Simulation summary

According to DFT-r2SCAN, tetragonal Ba4AgIn3 (P4/mmm) has a relative change in magnetic moment per unit volumetric strain, (dM/M)/(dV/V) of 11.7 and a bulk modulus of 22.8 GPa.

At the r2SCAN with HSE06 band edges level, H on O's site in cubic Sc2O3 (Ia-3) shows a (+1/0) thermodynamic transition level above the valence band edge of 4.91 eV, a donor ionization energy (+1/0) of 0.78 eV, an acceptor ionization energy (0/−1) of 5.21 eV and a (0/−1) thermodynamic transition level below the conduction band edge of 0.49 eV.

At the r2SCAN+rVV10 with HSE06 band edges level, substitutional iodine on the tellurium site in orthorhombic SrCa3Te4 (Cmmm) (4i site, fractional coordinates 0, 0.25, 0, growth regime where this defect forms most readily) shows a defect formation energy E^f for a mid-gap Fermi level of -0.98 eV.

At the Boltzmann equation in r2SCAN+rVV10, with P's mass set to 119 level, BaSn2P2 (R-3m) (temperature: 300, mass of: P, mass: 119.0) (remark: without scattering by electrons) shows a r2SCAN lattice thermal conductivity κ_lat in the b direction at 300 K from the Boltzmann transport equation with one element's mass altered of 4.31 W/m-K and a phonon thermal conductivity in the c direction at 300 K from the BTE with r2SCAN force constants and one element assigned a different mass of 2.68 W/m-K.

At the DFT-r2SCAN level, tetragonal PdPtZn2 (P4/mmm) shows a rigidity modulus of 68 GPa and a Young's modulus E of 181 GPa.

At the r2SCAN+rVV10 level, KAgTeCl6 (P312) shows a number of electrons in occupied 3p states per K atom of 6.0, an occupied K 3p band centre relative to the VBM of -12.28 eV, a number of electrons in occupied 4d states per Ag atom of 9.9, an occupied Ag 4d band centre relative to the VBM of -1.43 eV, a number of electrons in occupied 5s states per Te atom of 2.0 and an occupied Te 5s band centre relative to the VBM of -10.87 eV.

According to DFT-HSE06, cubic Cs2NaMoF6 (Fm-3m) has a calculated bandgap of 4.5 eV.

At the DFT-r2SCAN level, tetragonal ZrV2Mn3 (P4/mmm) shows a volume of 15 Å^3/atom.

At the DFT-r2SCAN level, monoclinic CaMg(TeO3)2 (C2/c) (at 300 kelvin) shows a lattice thermal conductivity κ_L of an individual 100 nm crystallite along the a axis of 1.4 W/m-K, an intragrain lattice thermal conductivity along b for a grain size of 100 nm of 0.88 W/m-K and a single-grain lattice thermal conductivity κ_l (c axis, 100 nm grain) of 1.3 W/m-K.

According to r2SCAN+rVV10, tetragonal Tl2AuCl4 (P4/mmm) has an E_above_hull of 58 meV atom⁻¹, an E_coh per atom of 2.84 eV/atom, a calculated density of 5.89 g/cc and a formation energy with SOC of -0.816 eV/atom.

At the DFT-r2SCAN level, tetragonal VRu (P4/nmm) shows a rigidity modulus of 114 GPa and a Young's modulus E of 297 GPa.

At the DFT-r2SCAN level, tetragonal TiAg3 (P4/nmm) shows a calculated density of 8.96 g/cc, an E_hull (compound itself excluded from the hull) of 2 meV atom⁻¹, an E_coh per atom of 3.35 eV/atom and a Fermi-level density of states of 0.32 per eV per atom.